DFT results

compound, space group, case, functional, "Seebeck coefficient (1e+18 cm⁻³ doping, 900 K) [μV/K]", "Seebeck coefficient (1e+19 cm⁻³ doping, 900 K) [μV/K]", "Seebeck coefficient (1e+20 cm⁻³ doping, 900 K) [μV/K]", "Seebeck coefficient (1e+21 cm⁻³ doping, 900 K) [μV/K]"
SrMgCr2O8, P-3m1, hole transport, HSE06 with spin–orbit coupling, 754, 556, 359, 173